Compound	Space group	Case	Functional	Remark	Result
hexagonal Zr6PtBi2(11-20) surface	P-62m	-	r2SCAN	-	E_surf 1.4 J/m2
K2MgH3F	Immm	+1% biaxial strain in the (001) plane	PBEsol	-	lowest optical phonon frequency at Γ (imaginary shown as negative) 106.8 cm⁻¹; mean electronic dielectric constant ε_∞ 2.854; static refractive index n(0) averaged over directions 1.689
Cs2LiNbSe4	Fddd	-	r2SCAN+rVV10	-	per-atom electron population of the occupied Cs(5p) states 6.0; Cs 5p-band center vs. VBM (occupied states) -7.67 eV; per-atom electron population of the occupied Nb(4d) states 4.0; per-atom electron population of the occupied Se(4p) states 4.8; Se 4p-band center vs. VBM (occupied states) -1.42 eV
rhombohedral ordered CdTe0.5Se0.5	R3m	-	GW (G₀W₀@r2SCAN)	-	calculated band gap E_g 1.3 eV
FePd2Zn	P4/mmm	-	r2SCAN	-	L* (CIELAB colour) 78; CIELAB red-green coordinate a* 3; CIELAB b* (+ yellow, − blue) -2; CIELAB chroma 4
tetragonal PdO	P42/mmc	-	r2SCAN + spin-orbit coupling	The undoped crystal's own electrons and holes change the coefficient by 10 μV/K or more up to 10²¹ per cm³ at 300 K, up to 10²¹ at 600 K and up to 10²¹ at 900 K, and the second set's often at heavier doping and lower temperature too. Those values hang on the overlap, and on giving electrons and holes the same relaxation time. r2SCAN can close a real gap	undoped conductivity σ divided by scattering time τ at room temperature 34 ×10¹⁸ per Ω m s; undoped conductivity σ divided by scattering time τ at 600 K 43 ×10¹⁸ per Ω m s; undoped conductivity σ divided by scattering time τ at 900 K 53 ×10¹⁸ per Ω m s
monoclinic C6H10O6	C2	-	r2SCAN + spin-orbit coupling	-	r²SCAN bandgap including SOC 4.74 eV
rhombohedral V3Fe2Al2	R-3m	-	r2SCAN	-	crystallographic density D_x 5.89 g cm⁻³
La5PtTe2	Pbam	-	r2SCAN+rVV10	-	mean Bader charge on lanthanum atoms 1.09 e; mean Bader charge on platinum atoms -2.34 e; mean Bader charge on tellurium atoms -1.56 e
a-Si20.9Ge8.6Na7.8O62.8	-	-	r2SCAN+rVV10	a learned potential made the glass; this method failed its lab check; its conductivities tend to be low	κ_AF(300 K) 0.688 W/mK; thermal diffusivity at room temperature 0.374 mm²/s
monoclinic SrHfTe3	C2/m	-	r2SCAN+rVV10	-	modulus of rigidity (G) 17.3 GPa; Young modulus 42.8 GPa; Poisson coefficient 0.24; crystallographic density D_x 5.92 g cm⁻³; incompressibility K 25.3 GPa; A_U 0.97
rhombohedral Mn2InSbO6	R3	at the lattice parameters of Mg2InSbO6	PBEsol+DMFT	-	max. long-lived d moment (PM state) 4.839 μ_B; maximum instantaneous local moment of a d shell 4.855 μ_B
triclinic KHg2RuBr8	P-1	-	r2SCAN+rVV10	-	in-plane m_h* 1.9 mₑ; m*_DOS,h 3.5 mₑ; hole effective density of states (Nv) at room temperature 1.7e+20 per cm³; energy separation to the next valence band of the same spin 0.35 eV; splitting between the highest spin-up and highest spin-down valence states 0.28 eV
Sn2TeSe3	Pmn21	-	r2SCAN+rVV10	-	single-crystal elastic constant C11 96.7 GPa; single-crystal elastic constant C12 30.6 GPa; single-crystal elastic constant C13 13.7 GPa; single-crystal elastic constant C22 101 GPa; single-crystal elastic constant C23 14.0 GPa; single-crystal elastic constant C33 26.3 GPa
cubic MgNiSn	F-43m	-	HSE06	-	calculated band gap E_g 0.0 eV
cubic BaAuSi	P213	neutral barium-site vacancy (V_Ba), μ_Ba at the Ba-rich limit	r2SCAN	-	energy of formation 2.9 eV
Pb3Sn3S2Se4	P-3m1	-	MS-B86bl	doubtful: it includes the strain energy of another functional's geometry	E_form -0.4 eV atom⁻¹
kesterite-type copper zinc germanium sulfide	-	-	strained cells' levels (r2SCAN, without spin-orbit coupling)	-	DP constant for holes 1.9 eV
WRh	Pmma	-	HSE06	doubtful: differences from other cells or methods may come from unequal k-meshes, smearings or other settings	lowest optical phonon frequency at Γ (imaginary shown as negative) 31.52 cm⁻¹
monoclinic Sr4BiI5	C2/m	substitutional carbon on the bismuth site (C_Bi)	r2SCAN+rVV10 with HSE06 band edges	further charges may be stable	no-phonon line energy for electron trapping by the defect in charge state 0 1.19 eV; reorganization energy for electron capture by the q = 0 defect 0.41 eV; avg. phonon energy (e⁻ capture at q = 0) 14 meV; HR factor S, lower limit (e⁻ capture, charge state 0) 28.7; classical barrier for electron capture by multiphonon emission at a center of charge 0 0.38 eV; free-to-bound emission peak (radiative electron capture, initial q = 0) 0.78 eV
bcc W (110)/orthorhombic GdAlO3 (100) junction	-	-	r2SCAN+rVV10	this method failed a lab check: work of separation	W_sep 1.88 J/m2
tetragonal Si2BP	I-42d	-	the RPA on formation and cohesion (on r2SCAN's orbitals)	-	E_coh (RPA) 4.68 eV atom⁻¹; formation energy E_f at the RPA level -0.22 eV atom⁻¹
rhombohedral Ba8PtAu4	R-3m	-	r2SCAN	-	K_0 18 GPa
monoclinic TlWBr6	C2/c	-	HSE06	-	calculated lowest direct bandgap 1.19 eV
Cu3Ag	C2/m	-	r2SCAN	-	electronic DOS at the Fermi energy 0.27 per eV per atom
monoclinic Na3HoTm2S6	C2/m	-	r2SCAN	4f levels left out	convex hull distance ΔE_hull 0.0 meV per atom; crystallographic density D_x 4.80 g cm⁻³
monoclinic K2ThCl8	C2/m	-	r2SCAN+rVV10	-	hole effective mass at 6° from the a* axis 3.2 mₑ; hole effective mass along [010] 5.4 mₑ; m_h at 6° to [001] 14 mₑ
HP3-silicon disulfide(112) surface	-	-	r2SCAN	-	E_surf 0.7 J/m2
trigonal Ti6Pb2O	P-3m1	-	r2SCAN	-	mean imaginary dielectric constant ε₂ due to interband transitions at wavelengths of 800 to 2500 nm 40
orthorhombic Au2Zn3	Cmcm	-	r2SCAN	-	modulus of rigidity (G) 34.4 GPa; Young modulus 94.4 GPa; Poisson coefficient 0.37; crystallographic density D_x 12.8 g cm⁻³; incompressibility K 124 GPa; A_U 0.93
monoclinic CaGd2B10O19	C2	-	r2SCAN	-	hole effective mass at 21° from [101] 13 mₑ; hole effective mass along [010] 40 mₑ
tetragonal Ag2AuAsSe4	I-4	-	r2SCAN+rVV10	-	mean Bader charge on silver atoms 0.34 e; mean Bader charge on gold atoms 0.05 e; mean Bader charge on arsenic atoms 0.62 e; mean Bader charge on selenium atoms -0.34 e